Computed values

## hexagonal AuSn(0001) with a trigonal Sc2C(0001) overlayer
r2SCAN+rVV10 results
work of separation: 2.64 J/m²
minimum distance across the interface d_min: 2.67 Å
contact potential difference: 0.193 eV

## cubic Au2MnZn (space group No. 225)
r²SCAN results
Mn local moment: 4.17 μ_B
Au local moment: 0.04 μ_B

## monoclinic Cu2GeSe3 (space group No. 9)
r2SCAN + spin-orbit coupling results
remark: The undoped crystal's own electrons and holes change the coefficient by 10 μV/K or more up to 10¹⁹ per cm³ at 300 K, up to 10²⁰ at 600 K and up to 10²⁰ at 900 K, and the second set's often at heavier doping and lower temperature too. Those values, of which some even have their sign reversed, hang on the gap, and on giving electrons and holes the same relaxation time. r2SCAN usually makes a gap too narrow. HSE06 gives these bands a gap of 0.42 eV
undoped electrical conductivity over relaxation time along the third principal axis at room temperature: 0.33 ×10¹⁸ per Ω m s
undoped electrical conductivity over relaxation time along the third principal axis at 600 K: 1.6 ×10¹⁸ per Ω m s
undoped electrical conductivity over relaxation time along the third principal axis at 900 K: 3.9 ×10¹⁸ per Ω m s

## TaNbW2 (space group F-43m)
r²SCAN results
calculated E_gap with SO coupling: 0.00 eV

## Ge7Si9 (space group Pm), Al on Ge's site, site 1a at 0.63 0 0.63, in the growth that favours it most
r2SCAN with HSE06 band edges results
formation energy (charge 0, Fermi level at VBM): 0.75 eV
formation energy (charge -1, Fermi level at VBM): 0.77 eV

## orthorhombic Ce2GdPb3Pt3 (space group No. 38)
r²SCAN results
net magnetization: 1.04 μB per atom

## Mg0.5Si0.5O0.814N0.458 glass
a learned potential results
mass density (ρ): 2.807 g/cm³
atomic density: 84.157 atoms/nm³
average coordination number of the cations: 4.393

## trigonal F6LiMnV (space group No. 150)
r2SCAN+U results
Mn local moment: 4.25 μ_B
V local moment: -1.52 μ_B

## orthorhombic Fe4Ge4Tm3(101) surface (space group No. 71), terminated by Tm over Tm and Ge and, on the other side, terminated by Tm over Ge
r²SCAN results
average surface energy: 1.79 J/m²
mean direction-averaged surface stress (tensile positive): 1.4 N/m

## orthorhombic FKS2Zr(111) surface (space group No. 62)
r2SCAN+rVV10 results
remark: perhaps lowered by a distortion
surface energy per unit area: 0.34 J/m²

## monoclinic Ca4SSeTe2 (space group No. 10), hole-type charge carriers
HSE06 + spin-orbit coupling results
S (600 K, doping 1e+18 cm⁻³): 489 μV/K
S (600 K, doping 1e+19 cm⁻³): 295 μV/K
S (600 K, doping 1e+20 cm⁻³): 132 μV/K
S (600 K, doping 1e+21 cm⁻³): 55 μV/K

## V3Zn2N (space group P4132)
HSE06 results
calculated energy separation between the highest filled and lowest empty states: 0.087 eV